Compound	Space group	Method	Weight fraction released as F2 in the first step [%]
CaAgF5	P-1	DFT-r2SCAN	7.8